First-principles data

Task: estimate the r2SCAN+rVV10 result for β-silver gallate.
Answer: magnetic moment per formula unit 0.00 μB

Task: estimate the r²SCAN result for monoclinic LaTaO4 (space group P21/c).
Answer: magnetic moment 0.00 μB/formula unit

Task: estimate the rev-vdW-DF2 result for CaZn2As2 (space group P-3m1).
Answer: total magnetic moment per formula unit 0.00 μB

Q: What does r²SCAN give for GeReO4 (space group I41md)?
A: The magnetic moment per formula unit is 0.00 μB.

Q: What does r²SCAN give for Ta4Ni7Al4 (space group P-43m)?
A: The net moment is 0.00 μB per formula unit.

Task: estimate the r²SCAN result for Sc7ZrAs8 (space group Fm-3m).
Answer: net moment 0.00 μB/formula unit

Task: estimate the r2SCAN+rVV10 result for Gd2NBr2 (space group R-3m).
Answer: magnetic moment 14.87 μB per formula unit

Q: What does r²SCAN give for Y4Sc5 (space group Fmmm)?
A: The magnetic moment is 0.00 μB per formula unit.

Task: estimate the HSE result for Lu3AlO6 (space group R-3).
Answer: total spin moment 0.00 μB per formula unit

Q: What does r²SCAN give for Na2AlO2 (space group R-3m)?
A: The magnetic moment per formula unit is 0.00 μB.

Task: estimate the r²SCAN result for Fe4Pt (space group I4/m).
Answer: magnetic moment per formula unit 11.93 μB

Task: estimate the HISS result for Fe5CoPd2Ni2 (space group P4/mmm) (remark: another spin order may be lower).
Answer: net moment per formula unit 19.99 μB

Q: What does vdW-DF-C09 give for Mn6FeCo5 (space group Immm)?
A: The total magnetic moment is 22.73 μB/formula unit.

Task: estimate the r²SCAN result for Y2RuO6 (space group Pbca).
Answer: magnetic moment 0.00 μB/formula unit

Q: What does r²SCAN give for SrGa12O19 (space group P63mc)?
A: The magnetic moment is 0.00 μB/formula unit.

Q: What does GGA-PBEsol give for Ca2MgCo2 (space group Immm) (remark: another spin order may be lower)?
A: The total magnetic moment is 1.43 μB per formula unit.

Q: What does r²SCAN give for W3FeRu2C (space group Fd-3m)?
A: The magnetic moment per formula unit is 2.61 μB.

Task: estimate the r²SCAN result for MnP-type rhodium monosilicide.
Answer: net magnetic moment 0.00 μB per formula unit

Q: What does r²SCAN give for LaCo8Si5 (space group I4/mcm)?
A: The total magnetic moment is 9.03 μB per formula unit.

Q: What does GGA-PBEsol give for RuNbO4 (space group Cmmm)?
A: The net moment is 0.33 μB/formula unit.

Task: estimate the GGA-PBE result for HfGeSe (space group P4/nmm).
Answer: net moment 0.00 μB per formula unit

Q: What does r2SCAN+rVV10 give for hexagonal GST-225 (space group P-3m1)?
A: The magnetic moment is 0.00 μB/formula unit.

Q: What does r²SCAN give for NaCr4N4 (space group I4/m)?
A: The magnetic moment is 0.00 μB per formula unit.

Task: estimate the r²SCAN result for Th2Ru12P7 (space group P-6).
Answer: magnetic moment 0.00 μB/formula unit